Simulation summary

monoclinic Bi5 Te1 Y6 (space group C2/m) / r²SCAN+D3(BJ) / cell volume V: 736.5 Å³ / number of atoms in the cell: 24
tetragonal Cd1 Mg4 O5 (space group I4/mmm) / DFT-r2SCAN / unit cell volume: 205.7 Å³ / number of formula units Z: 2 / volume per atom: 10.28 Å³
tetragonal dihafnium nitride (space group P42/mnm) / MS0 / unit cell volume (Z = 2): 90.58 Å³ / volume per atom: 15.10 Å³
rhombohedral Ag1 Ni1 (space group R-3m) / EAM (force field) / volume of the unit cell (hexagonal axes, Z = 3): 87.31 Å³
tetragonal As4 K1 Zn2 (space group I4/mmm) / DFT-r2SCAN / cell volume: 348.9 Å³ / number of atoms in the cell: 14
Zn2SeTe (space group P3m1) / DFT-r2SCAN / cell volume: 102.5 Å³ / number of formula units Z: 1 / volume per atom: 25.62 Å³
orthorhombic rubidium monophosphide (space group P212121) / LAK / cell volume V (Z = 8): 498.2 Å³
tetragonal Cd1 Mg1 Te2 (space group P-4m2) / LAK / unit cell volume: 144.3 Å³ / number of formula units Z: 1
tetragonal F3 Na11 Te4 (space group I4mm) / DFT-r2SCAN / volume of the unit cell (36 atoms): 810.0 Å³
cubic Laves phase ZrV2 / PBE+rVV10L / unit cell volume: 393.5 Å³ / number of atoms in the cell: 24
rhombohedral rubidium tin bromide (space group R-3) / r²SCAN+rVV10 / unit cell volume (hexagonal axes, Z = 6): 1225 Å³
monoclinic Ge4 Hf1 Sc1 (space group C2/m) / DFT-r2SCAN / unit cell volume (Z = 4): 432.0 Å³